## Y₃Mg₁₁ (Immm)
r2SCAN meta-GGA results
volume-normalized absorption cross section of a small nanosphere in water (400–700 nm): 19 μm²/μm³
volume-normalized absorption cross section of a small nanosphere in water (700–1350 nm): 5.9 μm²/μm³

## BaIr4Sn6 (I-42m)
r2SCAN meta-GGA results
volume-normalized absorption cross section of a small nanosphere in water (400–700 nm): 8.2 μm²/μm³
volume-normalized absorption cross section of a small nanosphere in water (700–1350 nm): 3.4 μm²/μm³

## Ca₂CuAu₆ (P3̄m1)
r2SCAN meta-GGA results
volume-normalized absorption cross section of a small nanosphere in water (400–700 nm): 27 μm²/μm³
volume-normalized absorption cross section of a small nanosphere in water (700–1350 nm): 4.1 μm²/μm³

## SrAg₂In₆ (P4/mmm)
r2SCAN meta-GGA results
volume-normalized absorption cross section of a small nanosphere in water (400–700 nm): 7.7 μm²/μm³
volume-normalized absorption cross section of a small nanosphere in water (700–1350 nm): 1.8 μm²/μm³